crystal & space group & method & MLIP ratio of the top to the bottom of the first phonon gap (1 if gapless) & zero-point energy from a machine-learned potential [meV atom⁻¹] & vibrational entropy at 298 K from a machine-learning potential [J/(mol K)] & lattice specific heat Cv at 298 K (harmonic phonons, ML potential) [J/(mol K)] \\
\hline
VNaH4 & P4/mmm & PET-OMat, harmonic (on a structure that the potential relaxed and DFT didn't) & 1.58 & 136.9 & 66.6 & 67.8 \\